Simulation summary

Formula	Symmetry	Theory	Result
rubidium copper cobalt bromide (RbCuCoBr5)	#15	r2SCAN+U+rVV10	volume of the unit cell 951.0 Å³; number of formula units Z 4
mercury zinc selenide (HgZn2Se3)	#71	MACE-MPA-0 (machine-learned potential)	volume of the unit cell 255.6 Å³; number of atoms in the cell 12; volume per atom 21.30 Å³
Mg-Zr-Ir compound MgZrIr2	#225	DFT (r2SCAN)	volume of the unit cell (16 atoms) 260.2 Å³
diamond-cubic germanium	#227	PET-MAD-S 1.6 (machine-learned potential)	volume of the unit cell (8 atoms) 184.0 Å³
manganese diantimonide (MnSb2)	#205	DFT (r2SCAN)	volume of the unit cell (12 atoms) 290.7 Å³
calcium aluminum silicide (CaAl2Si2)	#164	DFT-PBEsol	volume of the unit cell 103.2 Å³; number of formula units Z 1
sodium lithium oxide (NaLiO2)	#65	hybrid DFT (HSE06)	volume of the unit cell 199.9 Å³; number of formula units Z 4
NaCl-type strontium monotelluride	-	vdW-DF-cx	volume of the unit cell 291.2 Å³; number of formula units Z 4
In3Ga3Se4Te2	#8	rVV10	volume of the unit cell 724.7 Å³; number of atoms in the cell 24; volume per atom 30.19 Å³
NaSnP	P3m1	LAK	volume of the unit cell 79.67 Å³; number of formula units Z 1
CrNi2Pd6	C2/m	DFT (r2SCAN)	volume of the unit cell 253.3 Å³; number of formula units Z 2
Rb2SeCl6	#225	r2SCAN+rVV10	volume of the unit cell (36 atoms) 976.3 Å³
Cu4TeSeS2	#1	DFT-PBEsol	volume of the unit cell (16 atoms) 296.3 Å³
Co-Ni-Ag-Ir compound CoNiAgIr	#25	MS-B86bl	volume of the unit cell 54.02 Å³; number of formula units Z 1
magnesium nickel oxide (Mg4NiO5)	#164	r2SCAN+U	volume of the unit cell 556.8 Å³; number of atoms in the cell 60; volume per atom 9.280 Å³
tantalum zinc nitride (Ta3Zn2N)	#213	DFT-PBEsol	volume of the unit cell 330.8 Å³; number of formula units Z 4
MgIrH2	P4/mmm	DFT-PBEsol	volume of the unit cell (Z = 1) 37.12 Å³
alpha-tin(II) oxide	-	DFT (r2SCAN)	volume of the unit cell 71.84 Å³; number of formula units Z 2
AuSi7(P2O7)8	P-1	DFT (r2SCAN)	volume of the unit cell (80 atoms) 935.2 Å³
strontium hafnium titanium oxide (Sr2HfTiO6)	#12	vdW-DF-C09	volume of the unit cell (20 atoms) 254.0 Å³
Y-Ta-Ru compound YTa2Ru3	#123	LAK	volume of the unit cell (Z = 1) 107.9 Å³
InGa3Sb3As	#160	DFT (r2SCAN)	volume of the unit cell (hexagonal axes) 691.6 Å³; number of formula units Z 3; volume per atom 28.82 Å³
gallium tin sulfide (Ga2Sn2S5)	#33	DFT-PBE	volume of the unit cell 899.6 Å³; number of formula units Z 4; volume per atom 24.99 Å³
Ni-Cu-Al compound Ni7Cu4Al	#47	DFT (r2SCAN)	volume of the unit cell (Z = 1) 131.0 Å³